Compound	Symmetry	Theory	Result
La4Ge2SSe	P2/m, no. 10	MACE-MPA-0 (machine-learned potential)	conventional cell volume 234.1 Å³; number of formula units Z 1
Na3SbSeS3	R3m, no. 160	PET-OMat-S (machine-learned potential)	cell volume (hexagonal axes, Z = 3) 595.8 Å³; volume per atom 24.83 Å³
Sc2S	Pnma, no. 62	DFT (r2SCAN)	unit cell volume 676.1 Å³; number of formula units Z 12
RbNi2P2	I4/mmm	DFT (r2SCAN)	unit cell volume 196.6 Å³; number of formula units Z 2; volume per atom 19.66 Å³
Ga5As4Sb	Imm2, no. 44	DFT (PBEsol)	volume of the unit cell (20 atoms) 475.1 Å³
RePd12	Im-3	DFT (r2SCAN)	cell volume V (Z = 2) 401.2 Å³
EuMn2GeSi	I4mm, no. 107	DFT (r2SCAN)	conventional cell volume (Z = 2) 186.3 Å³; volume per atom 18.63 Å³
Cu2AlGaO4	P-3m1, no. 164	TPSS	volume of the unit cell 84.82 Å³; number of formula units Z 1
Mo4MnFeB4	P4/m	SevenNet-0 (machine-learned potential)	unit cell volume (Z = 1) 105.3 Å³
Cs2AgHCl6	P42/mnm, no. 136	r2SCAN+rVV10	volume of the conventional unit cell (Z = 2) 554.4 Å³
Mn3FeRu2Ni3Ga3	Imm2	PET-OMat-S (machine-learned potential)	unit cell volume (24 atoms) 302.9 Å³
Ba2GeP2	P21/c, no. 14	DFT (r2SCAN)	cell volume V (Z = 4) 599.4 Å³
B2 NiAl	-	DFT (r2SCAN)	cell volume (2 atoms) 23.40 Å³
MgAlSiN3	Cc, no. 9	DFT (r2SCAN)	unit cell volume (Z = 4) 252.7 Å³
SiSbTe2S	P1, no. 1	r2SCAN+D3(BJ)	unit cell volume 296.4 Å³; number of atoms in the cell 10
SrMg2As2O8	P-3, no. 147	MACE-MPA-0 (machine-learned potential)	volume of the unit cell (Z = 1) 211.9 Å³